Within r2SCAN meta-GGA, BiLa3O6 [P21/m] is found to have an E_f of -3.07 eV/atom.
Within vdW-DF-cx, MgPtPd2 [P4/mmm] (+2% biaxial strain in the (001) plane) is found to have a V/N of 15.2 A^3/atom.
DyZnAl [P63/mmc] was studied in r2SCAN meta-GGA, where its spectral position of the reflectivity minimum equals 480 nm and its minimum reflectance of the dip equals 30 %.
The (010) facet of La5B4N9 [Pbcm] was studied in r2SCAN meta-GGA, where its surface ionization potential equals 3.18 eV.
Electron carriers in BaY2O4 (barium yttrium oxide) [Pnma] was studied in HSE06 + SOC, where its S at carrier concentration 1e+18 cm⁻³ and T = 300 K equals -449 μV/K, its S at carrier concentration 1e+19 cm⁻³ and T = 300 K equals -255 μV/K and its S at carrier concentration 1e+20 cm⁻³ and T = 300 K equals -95 μV/K.
Within RPBE, the (001) facet of Ti10ScCuO22 [C2/m] is found to have a RPBE adsorption energy of CO of -1.09 eV, a RPBE adsorption energy of H2O of -0.54 eV and an E_ads(CO) − E_ads(H2O) (RPBE) of -0.55 eV.
Within r2SCAN meta-GGA, PtRh9Ru2 [P4/mmm] is found to have a spectral position of the reflectivity minimum of 390 nm and a minimum reflectance of the dip of 75 %.
ScLaBaO4 [I4mm] was studied in r2SCAN meta-GGA, where its conduction-band density-of-states effective mass equals 0.68 m0, its electron effective density of states (Nc) at 300 K equals 1.4e+19 per cm³, its gap to the next-higher conduction band equals 0.61 eV, its effective mass of holes equals 1.6 m0, its hole DOS mass m_dh equals 5.9 m0 and its effective density of states in the valence band at 300 K equals 3.6e+20 per cm³.
Within r²SCAN+rVV10, Mn2Rb3Se4 [C2/c] is found to have an average partial charge on rubidium by Bader partitioning of 0.79 e, an average partial charge on manganese by Bader partitioning of 1.08 e and an average partial charge on selenium by Bader partitioning of -1.13 e.
beta′-Mg9Si5 was studied in HSE06 + SOC, where its undoped a-axis Seebeck coefficient at 300 K equals -343 μV/K, its undoped a-axis Seebeck coefficient at 600 K equals -233 μV/K, its undoped a-axis Seebeck coefficient at 900 K equals -147 μV/K, its S_c (undoped, 600 K) equals 71 μV/K and its S_c (undoped, 900 K) equals 43 μV/K.
Within r2SCAN meta-GGA, AuRhBa5 [C2/c] is found to have an average partial charge on barium by Bader partitioning of 0.73 e, an average partial charge on rhodium by Bader partitioning of -1.94 e and an average partial charge on gold by Bader partitioning of -1.71 e.
CuZr4Ge [I422] was studied in r2SCAN meta-GGA, where its E_f equals -0.44 eV/atom.
Within r²SCAN+U, Mn2ScO6 [P-31m] is found to have an ε_2 at 0.5 eV excluding the intraband (Drude) term of 13, an ε_2 at 0.75 eV excluding the intraband (Drude) term of 13, an ε_2 at 1 eV excluding the intraband (Drude) term of 3.7, an ε_2 at 1.25 eV excluding the intraband (Drude) term of 1.6, an ε_2 at 1.5 eV excluding the intraband (Drude) term of 2.5 and an ε_2 at 2 eV excluding the intraband (Drude) term of 1.2.
Within r2SCAN meta-GGA, the (001) facet of MnSiON [Pca21] (top layer O, then MnN and, on the other side, top layer Si, then MnN) is found to have an average of the principal surface stresses (mean of both faces, tension positive) of 1.8 N/m.
Within GGA-PBEsol, Mn3Ti2Si [P63/mmc] (remark: without LO-TO splitting) is found to have a highest Γ-point phonon frequency of 474 cm⁻¹.
Within r²SCAN+rVV10, C34H28Cl4Cu2N2O8 [P-1] is found to have an E_above_hull of 253 meV/atom, an atomisation energy per atom of 5.03 eV/atom and a density ρ of 1.71 g/cm3.
Within r²SCAN+rVV10, Y2CeRb3Te6 [C2/m] is found to have a magnetic moment at the Ce site of 1.04 μ_B.
Within r2SCAN meta-GGA, Zr2Tl5F13 [C2/m] is found to have a per-atom electron population of the occupied F(2p) states of 5.6 and a barycentre of the filled part of the F 2p band referenced to the valence band edge E_v of -2.71 eV.
Within r²SCAN + SOC, electron carriers in RhBr3 (rhodium(III) bromide) [C2/m] (remark: The undoped crystal's own electrons and holes change the coefficient by 10 μV/K or more up to 10¹⁸ per cm³ at 900 K, and the second set's often at heavier doping and lower temperature too. Those values hang on the gap, and on giving electrons and holes the same relaxation time. r2SCAN usually makes a gap too narrow. HSE06 gives these bands a gap of 2.49 eV) is found to have a S at carrier concentration 1e+18 cm⁻³ and T = 900 K of -790 μV/K, a S at carrier concentration 1e+19 cm⁻³ and T = 900 K of -624 μV/K, a S at carrier concentration 1e+20 cm⁻³ and T = 900 K of -426 μV/K and a S at carrier concentration 1e+21 cm⁻³ and T = 900 K of -234 μV/K.
D8m W5Si3(110) deposited on orthorhombic K2PtS2(001) was studied in r²SCAN+rVV10 (remark: this method failed a lab check: work of separation), where its ideal work of separation equals 0.86 J m⁻².
Within r2SCAN meta-GGA, LiGeBS4 [I-4] is found to have an elastic stiffness C16 of -4.5 GPa.
SnZr3Sc [P-1] was studied in r2SCAN meta-GGA, where its DOS(E_F) (with SOC) equals 0.74 per eV per atom.
Ti5MoRh4 [P4/mmm] was studied in r2SCAN meta-GGA, where its shear modulus μ equals 32.1 GPa, its Young's modulus (Y) equals 91.3 GPa, its Poisson ratio equals 0.42, its density ρ equals 8.31 g/cm3, its bulk modulus B equals 199 GPa and its universal anisotropic index equals 14.
Within HSE06 hybrid DFT, Sr2GeO4 [Fddd] (+0.8% uniaxial strain along [100]) is found to have a theoretical band gap E_g of 5.19 eV.